- PtPdNiCo in I-4m2, No. 119: r²SCAN Co magnetic moment 2.25 Bohr magnetons, Ni magnetic moment 0.96 Bohr magnetons, Pd magnetic moment 0.36 Bohr magnetons, Pt magnetic moment 0.46 Bohr magnetons
- InMg2SbN4 in Pmn21, No. 31: r²SCAN optical dielectric constant 5.46, ionic contribution to the dielectric constant 4.04, refractive index n 2.34, double refraction 0.127, normal-incidence reflectance below the band gap 0.161, αel 15.9 Å³ per formula unit